Computed values

tetragonal BiFe$_2$PaO$_8$ (I$\bar{4}$m2, tetragonal) by r2SCAN+U → Pa magnetic moment 0.07 μ_B
rhombohedral Mn$_2$IBrCl$_2$ (R3m, rhombohedral) by r2SCAN+U+rVV10 → I magnetic moment -0.08 μ_B, Br magnetic moment 0.07 μ_B
orthorhombic TiAu$_4$ (Immm, orthorhombic) by DFT (r2SCAN) → Ti magnetic moment 0.66 μ_B
tetragonal CeSnOSe$_2$ (P4/nmm, tetragonal) by r2SCAN+rVV10 → Ce magnetic moment 0.61 μ_B, O magnetic moment -0.03 μ_B
rhombohedral Ag$_3$PuBr$_8$ (R$\bar{3}$m, rhombohedral) by r2SCAN+rVV10 → Pu magnetic moment 4.11 μ_B
cubic Sr$_3$MgO (Pm$\bar{3}$m, cubic) by r2SCAN+rVV10 → Mg magnetic moment 0.08 μ_B
EuMnO3 (Pnma) by r2SCAN+U → Eu magnetic moment 6.23 μ_B, Mn magnetic moment 3.27 μ_B
namansilite (NaMnSi$_2$O$_6$) by r2SCAN+U → Mn magnetic moment 3.34 μ_B
cubic K$_4$CaPu$_3$O$_{12}$ (Im$\bar{3}$m, cubic) by r2SCAN+U → Pu magnetic moment 1.97 μ_B
rhombohedral Ca$_2$CdOsO$_6$ (R3, rhombohedral) by DFT (r2SCAN) → Os magnetic moment 0.90 μ_B
LiGaPaCl6 (P-31c) by r2SCAN+rVV10 → Pa magnetic moment 0.93 μ_B
rhombohedral La$_2$Am (R$\bar{3}$m, rhombohedral) by DFT (r2SCAN) → Am magnetic moment 7.09 μ_B
rhombohedral Ti$_2$V$_{11}$ (R$\bar{3}$m, rhombohedral) by DFT (r2SCAN) → Ti magnetic moment -0.60 μ_B
LiCrAmF6 (P21/c) by r2SCAN+U → Cr magnetic moment 2.74 μ_B, Am magnetic moment 5.91 μ_B
rhombohedral CaCd$_2$NpO$_6$ (R3, rhombohedral) by r2SCAN+U → Np magnetic moment 1.08 μ_B
monoclinic Pu$_2$NBr$_3$ (C2/m, monoclinic) by r2SCAN+rVV10 → N magnetic moment -0.19 μ_B